Calculated properties

compound; space group; case; theory; remark; result
magnesium zinc telluride (Mg2ZnTe3); #9; antisite Zn on the Te sublattice (Zn_{Te}), crystallographic site 4a located at 0.38, 0.08, 0.14; hybrid DFT (HSE06); -; "double acceptor level (-/2-) above E_v 2.64 eV; double acceptor level (-/2-) below E_c 0.29 eV"
BiInSe3; Cmc21; Bi vacancy; hybrid DFT (HSE06); further charges may be stable; "transition level (+/3-) above E_v 0.79 eV; transition level (+/3-) below E_c 0.70 eV"